Q: What does DFT (r2SCAN) give for the (11-20) surface of Zr3C (space group R-3m) (4.9 Å film)?
A: The density of states within about 0.2 eV of the Fermi level is 1.214 states/eV per atom.

Q: What does DFT (r2SCAN) give for FeCo8 (space group I4/mmm, #139) (-2% [110] uniaxial strain)?
A: The net magnetic moment is 1.90 μB/atom.

Q: What does DFT (r2SCAN) give for Gd4Ni13C4 (space group Cmmm)?
A: The states at the Fermi level is 0.40 per eV per atom.

Task: estimate the r²SCAN with HSE06 band edges result for a v_V center in Ca3VN3 (space group Cmcm, #63) (under the most favorable growth conditions for the defect).
Answer: formation energy with Fermi level at valence band top (charge +3) 3.83 eV, formation energy with Fermi level at valence band top (charge +2) 4.25 eV, formation energy with Fermi level at valence band top (charge 0) 5.84 eV and formation energy with Fermi level at valence band top (charge -1) 7.27 eV

Q: What does r²SCAN+SOC give for InIrSe3 (space group R-3)?
A: The valence spin splitting is 0.00 meV, the valence spin splitting coefficient α is 0.00 eV Å, the conduction spin splitting is 0.00 meV and the conduction spin splitting coefficient α is 0.00 eV Å.

Q: What does r²SCAN+rVV10 give for C22H40N14S4 (space group P-1, #2)?
A: The energy above hull is 122 meV/atom, the cohesive energy is 4.42 eV/atom and the density is 1.38 g/cm³.

Q: What does r²SCAN+rVV10 give for CuTcCl6 (space group C2/m, #12)?
A: The energy above hull is 24 meV/atom, the cohesive energy is 3.26 eV/atom and the density is 3.44 g/cm³.

Task: estimate the hybrid DFT (HSE06) result for Ta on W's site in amorphous WO3 (remark: this method missed its lab check; a learned potential made the glass).
Answer: standard deviation over sites of the vertical level above valence band (charge 0 to -1) 0.26 eV

Task: estimate the DFT (r2SCAN) result for Fe2CoPt3Ni2 (space group R3m, #160).
Answer: formation energy -0.05 eV/atom

Q: What does r²SCAN+U give for Bi2MnInO6 (space group P1, #1)?
A: The magnetisation is 0.34 T.

Task: estimate the r²SCAN+rVV10 result for NiIn2SnO6 (space group R3) (remark: doubtful: it includes the strain energy of another functional's geometry).
Answer: formation energy -1.74 eV/atom

Q: What does DFT (r2SCAN) give for AlSnO3 (space group P-31m, #162)?
A: The nearest neighbours (Al–O) is 1.90 Å and the nearest neighbours (Sn–O) is 1.97 Å.

Task: estimate the DFT (r2SCAN) result for Mn4FeZnN2 (space group P-6m2, #187).
Answer: net magnetic moment 0.00 μB/atom

Q: What does DFT (r2SCAN) give for MnPd6Ga3 (space group P21/m)?
A: The states at the Fermi level is 0.32 per eV per atom.

Q: What does r²SCAN+rVV10 with HSE06 band edges give for the tetragonal TeO2 (100)/orthorhombic GeSe (100) heterointerface?
A: The valence offset (film less substrate) is -1.41 eV and the conduction offset (film less substrate) is 1.38 eV.

Task: estimate the r²SCAN+SOC result for RbNaGa2Br8 (space group R-3, #148).
Answer: valence spin splitting 0.00 meV, valence spin splitting coefficient α 0.00 eV Å, conduction spin splitting 0.00 meV and conduction spin splitting coefficient α 0.00 eV Å

Q: What does MACE-MPA-0 (machine-learned potential) give for AlGaAsSb (space group Cc)?
A: The longitudinal speed of sound in a polycrystal is 4.524 km/s, the transverse speed of sound in a polycrystal is 2.499 km/s and the elastic Debye temperature is 278.2 K.

Q: What does r²SCAN+rVV10 give for lithium yttrium iodide (space group C2, #5)?
A: The energy above hull is 2 meV/atom, the cohesive energy is 3.26 eV/atom, the density is 4.40 g/cm³ and the formation energy with spin-orbit coupling is -1.449 eV/atom.

Q: What does DFT (r2SCAN) give for LaInGe (space group P3m1)?
A: The mean Bader basin volume (La) is 24.9 Å³, the mean Bader basin volume (In) is 28.3 Å³ and the mean Bader basin volume (Ge) is 28.6 Å³.

Q: What does DFT (r2SCAN) give for Mg3Cu8Ge (space group R3m, #160)?
A: The mean Bader basin volume (Mg) is 6.0 Å³, the mean Bader basin volume (Cu) is 15.9 Å³ and the mean Bader basin volume (Ge) is 20.4 Å³.

Task: estimate the DFT (r2SCAN) result for Y12Co5Al (space group Immm).
Answer: field gradient Vzz (Al) 0.97 ×10²¹ V/m², field gradient's asymmetry (Al) 0.82, quadrupole coupling size (Al) 3.45 MHz and highest NQR line (Al) 0.939 MHz

Q: What does DFT (r2SCAN) give for YMg6Hf (space group Cmmm, #65)?
A: The resistivity times mean free path along worst axis is 25.1 ×10⁻¹⁶ Ω m².

Task: estimate the hybrid DFT (HSE06) result for C9H16O5Si2 (space group C2/c, #15).
Answer: calculated band gap 7.44 eV

Q: What does DFT (r2SCAN) give for La2AgGa (space group Fm-3m, #225)?
A: The reflectance (450 nm) is 56 %, the reflectance (550 nm) is 58 %, the reflectance (633 nm) is 54 % and the reflectance (650 nm) is 54 %.